Simulation summary

Formula	Symmetry	Theory	Cell volume V [Å³]	Number of atoms in the cell
SrCaCu₂O₄	No. 139	PW91	206.1	16